CeHoH2I4 (P-6m2) | r²SCAN+rVV10 | effective density of valence states at 300 K 7.8e+20 per cm³ | distance to the next valence band of its spin 1.30 eV | distance to the valence top of the other spin 1.31 eV
Y3FeAl3Sn2 (P-62m) | DFT-r2SCAN | states at Fermi level with spin-orbit coupling 0.19 per eV per atom
CuGa5S8 (P-42m) | r²SCAN shifted to the HSE06 gap | calculated onset above band gap 0.27 eV | onset of direct absorption at 10 per μm 3.52 eV | direct absorption at 589 nm 0.00 per μm | efficiency of an ideal solar cell 0.5 μm thick by direct absorption 11.3 %
BaCuPH (P4/nmm) | r²SCAN+rVV10, for the best-conducting or the mean polarisation | energy of the lowest plasmon for the best-conducting or the mean polarisation 1.48 eV
α′-NaV2O5 | BLYP (remark: in its own antiferromagnetic order) | net moment 0.00 μB/atom
BaFeCr2O8 (C2/m) | r²SCAN+U | elastic constant (C11) 54.8 GPa | elastic constant (C12) 29.0 GPa | elastic constant (C13) 18.3 GPa | elastic constant (C22) 134 GPa | elastic constant (C23) 58.3 GPa | elastic constant (C33) 95.9 GPa
Mn2Fe5Ni3 (P2/m) | DFT-PBEsol (remark: doubtful) | energy of formation -0.02 eV/atom
Sc4SbPSe2 (P2/m) | DFT-r2SCAN | colour CIELAB (L*) 64 | colour CIELAB (a*) 0.00 | colour CIELAB (b*) 0.00 | colour CIELAB (C*) 0.00
GaCm3Br3 (Pm-3m) | r²SCAN+rVV10 | net moment 0.00 μB per formula unit
PmScSiO5 (P21/c) | DFT-r2SCAN | volume 13.4 Å³/atom
GaN, N self-interstitial (N_i) | DFT-HSE06 | transition level above valence band (+2/+1) 0.35 eV | transition level below conduction band (+2/+1) 2.85 eV | transition level above valence band (+1/0) 2.00 eV | transition level below conduction band (+1/0) 1.20 eV | transition level above valence band (0/-1) 2.65 eV | transition level below conduction band (0/-1) 0.55 eV
CaLa7Sc8O24 (Pm) | DFT-HSE06 | calculated band gap 0.00 eV
monoclinic double perovskite La2MgHfO6, temperature: 300 | DFT-HSE06 | lattice thermal conductivity in HSE06 at 300 K in the best direction 4.15 W/(m K) | mean lattice thermal conductivity with one isotope of each element at 300 K by the Boltzmann equation in HSE06 3.77 W/(m K) | share of the heat-carrying phonons' scattering that is by four-phonon collisions at 300 K by the Boltzmann equation in HSE06 6.0 % | free path beyond which half of the heat is carried at 300 K by the Boltzmann equation in HSE06 51.9 nm | lattice thermal conductivity along a at 300 K by the Boltzmann equation in HSE06 4.15 W/(m K) | lattice thermal conductivity along b at 300 K by the Boltzmann equation in HSE06 3.27 W/(m K)
In0.1875Ga0.8125P0.8125Sb0.1875–AlAs heterointerface (substrate: In0.4375Ga0.5625P(001)) | HSE06 with spin–orbit coupling | electron barrier from the first layer into the second -0.242 eV | hole barrier from the first layer into the second 0.479 eV | calculated first layer's gap 1.71 eV | calculated second layer's gap 1.94 eV
LaHfSn (P4/nmm) | DFT-r2SCAN | plasma frequency 2.35 eV | rms Fermi velocity 3.35 ×10⁵ m/s | resistivity times mean free path 32.7 ×10⁻¹⁶ Ω m² | lowest plasma frequency 0.87 eV | highest plasma frequency 2.81 eV | resistivity times mean free path along best axis 23.3 ×10⁻¹⁶ Ω m²
Cs2AcPu2O7 (I4/mmm) | r²SCAN+U | net moment 0.58 μB/atom
CaZnOS (P63mc), S-site F (F_S) | r²SCAN with HSE06 band edges (remark: further charges may be stable) | zero phonon line (hole capture at charge -1) 2.06 eV | relaxation energy (hole capture at charge -1) 1.25 eV | mean phonon energy (hole capture at charge -1) 29 meV | lower bound on the Huang Rhys factor (hole capture at charge -1) 43.1 | classical barrier to nonradiative capture (hole capture at charge -1) 0.13 eV | emission peak if radiative (hole capture at charge -1) 0.81 eV
V2NiAl (P4/mmm) | DFT-r2SCAN | volume 12.9 Å³/atom
Sr2NdTaO6 (P21/c), Sr-site Li (Li_Sr), in the growth environment that most promotes this defect | r²SCAN with HSE06 band edges | formation energy with Fermi level at valence band top (charge +1) 1.56 eV | formation energy with Fermi level at valence band top (charge 0) 2.09 eV | formation energy with Fermi level at valence band top (charge -1) 3.15 eV
SmPdZn (P-62m) | DFT-r2SCAN | unscreened plasma energy of free electrons 3.75 eV | least unscreened plasma energy over polarisations 3.25 eV | lowest plasmon 12.56 eV | plasmonic quality −ε1/ε2 at 633 nm 0.37 | sunlight absorbed by an opaque piece 38 % | daylight through a 10 nm film 31 %
Sr9Cu2Zn4O14 (C2/m) | r²SCAN with HSE06 band edges | p type limit above valence band 0.75 eV | n type limit below conduction band 1.01 eV
Heusler Ru2HfSn (Fm-3m) | DFT-r2SCAN | vibrational free energy (50 K) 31 meV/atom | vibrational free energy (100 K) 28 meV/atom | vibrational free energy (200 K) 11 meV/atom | vibrational free energy (298 K) -17 meV/atom | vibrational free energy (600 K) -147 meV/atom | vibrational free energy (1000 K) -378 meV/atom
Y3Pt3Al8 (C2/m) | DFT-r2SCAN | elastic constant (C46) -13.0 GPa
TiRuAl2 (F-43m), +0.75% biaxial strain in the (111) plane | DFT-HSE06 | lattice constant a 6.113 Å | density 5.901 g/cm³ | mean distance to the nearest neighbour 2.623 Å | shortest distance from Ti to its first shell of neighbours 2.618 Å | longest distance from Ti to its first shell of neighbours 2.656 Å | strain normal to the (111) plane -0.388 %